{"formula": "MnHfAs2O8", "sg": "I-4m2", "case": "neutral Mn-on-As antisite (site 2 of 2), 36-atom cell, from the pure elements", "xc": "DFT-PBEsol", "remark": "not the ground state", "E_form [eV]": -0.4}
{"formula": "V12Pt3As", "sg": "Pmmm", "case": "neutral V vacancy (site 4 of 5), 32-atom cell, from the pure elements", "xc": "DFT (r2SCAN)", "E_form [eV]": 2.4}
{"formula": "Zr3CuAl3Si2", "sg": "P31m, No. 157", "case": "neutral silicon-on-aluminum antisite, 54-atom cell, from the pure elements", "xc": "MACE-MPA-0 (machine-learned potential)", "E_form [eV]": 0.5}
{"formula": "GeSi15", "sg": "R3, No. 146", "case": "neutral silicon vacancy (site 6 of 7), 32-atom cell, Si-rich", "xc": "DFT (r2SCAN)", "E_form [eV]": 2.2}
{"formula": "Ti4ZnN2", "sg": "Cmcm, No. 63", "case": "neutral titanium vacancy (3-fold site), 42-atom cell, from the pure elements", "xc": "SevenNet-l3i5 (machine-learned potential)", "E_form [eV]": 2.5}
{"formula": "Ga2Al3Sb5", "sg": "I-4m2, No. 119", "case": "neutral gallium vacancy, 30-atom cell, from the pure elements", "xc": "MACE-MPA-0 (machine-learned potential)", "E_form [eV]": 1.6}
{"formula": "Ni4AuAgIn6", "sg": "P2/m, No. 10", "case": "neutral nickel vacancy (site 2 of 4), 36-atom cell, from the pure elements", "xc": "DFT-PBEsol", "E_form [eV]": 0.9}
{"formula": "Au4In5Sn3", "sg": "Fmm2, No. 42", "case": "neutral gold vacancy, 24-atom cell, from the pure elements", "xc": "TPSS", "remark": "doubtful: it includes the strain energy of another functional's geometry", "E_form [eV]": 0.9}
{"formula": "TaIr2Cu", "sg": "I4/mmm, No. 139", "case": "neutral tantalum-on-copper antisite, 32-atom cell, from the pure elements", "xc": "DFT-PBEsol", "E_form [eV]": -0.7}
{"formula": "NaLa2TlTe4", "sg": "P2/m, No. 10", "case": "neutral thallium vacancy, 32-atom cell, from the pure elements", "xc": "PET-OMAD-S (machine-learned potential)", "E_form [eV]": 0.8}
{"formula": "Sc5In4Ga", "sg": "P4/mmm", "case": "neutral Sc-on-Ga antisite, 40-atom cell, from the pure elements", "xc": "DFT-PBEsol", "E_form [eV]": 1.5}
{"formula": "Sr2RuGaN", "sg": "P4/mmm, No. 123", "case": "neutral strontium vacancy, 30-atom cell, from the pure elements", "xc": "rev-vdW-DF2", "remark": "doubtful: it includes the strain energy of another functional's geometry", "E_form [eV]": 1.4}
{"formula": "zinc-blende cadmium(II) sulfide", "sg": "F-43m, No. 216", "case": "neutral sulfur vacancy, S-rich", "xc": "DFT (r2SCAN)", "E_form [eV]": 3.0}
{"formula": "La2Ni4AgP3", "sg": "P-4m2, No. 115", "case": "neutral silver-on-nickel antisite (site 3 of 3), 30-atom cell, from the pure elements", "xc": "DFT (r2SCAN)", "remark": "doubtful: it includes the strain energy of another functional's geometry", "E_form [eV]": 1.4}
{"formula": "phenacite-type germanium(IV) nitride", "case": "neutral nitrogen vacancy, site 6h at 0.33 0.3 0.25, N-rich", "xc": "DFT (r2SCAN)", "E_form [eV]": 3.1}
{"formula": "Ti3VSi2Ge2", "sg": "Pmmm, No. 47", "case": "neutral germanium vacancy, 32-atom cell, from the pure elements", "xc": "DFT (r2SCAN)", "E_form [eV]": 2.0}